Q: What does DFT-PBE give for BaCuSn3 [I4mm, #107]?
A: The formation energy is -0.40 eV/atom.

Q: What does hybrid DFT (HSE06) give for B2Ba2O6Pb [C2/m, #12]?
A: The calculated band gap is 3.75 eV.

Q: What does B3LYP give for AsLi3 [P6_3/mmc, #194] (+3% uniaxial strain along [0001])?
A: The calculated band gap is 1.86 eV.

Q: What does G₀W₀@r²SCAN (with r²SCAN's spin-orbit coupling added) give for Cl4InTl3 [P4mm, #99]?
A: The calculated least direct gap by G0W0 with spin-orbit coupling is 2.83 eV and the calculated excess of the least direct gap over the band gap by G0W0 with spin-orbit coupling is 0.24 eV.

Task: estimate the DFT (LDA) result for N2TiW [P-6m2, #187].
Answer: formation energy -1.70 eV/atom

Task: estimate the revPBE result for B6Mo2V [R-3m, #166].
Answer: density of states within about 0.4 eV of the Fermi level 0.475 states/eV per atom

Q: What does hybrid DFT (HSE06) give for Ba3O6W [I4/m, #87]?
A: The calculated least direct gap is 4.40 eV and the density is 6.84 g/cm³.

Q: What does DFT-PBE give for InAl2N3 [P3m1]?
A: The formation energy is -0.78 eV/atom.

Task: estimate the DFT (r2SCAN) result for CaCu4Y [Imm2, #44].
Answer: net magnetic moment 0.00 μB/atom

Q: What does DFT (r2SCAN) give for NiReO4 [P21/c]?
A: The volume is 10.5 Å³/atom.

Q: What does DFT (r2SCAN) give for NaNi2O6Te [C2, #5]?
A: The volume is 12.9 Å³/atom.

Q: What does hybrid DFT (HSE06) give for NiSe [R3m]?
A: The calculated band gap is 0.00 eV.